Q: What does r²SCAN+U+rVV10 give for C4H12Cu3Mo2N2O10 (space group No. 2)?
A: The shear modulus is 25.8 GPa, the Young's modulus is 66.8 GPa, the Poisson ratio is 0.29, the density is 3.58 g/cm³, the hydrostatic bulk modulus is 51.5 GPa and the universal anisotropy index is 0.87.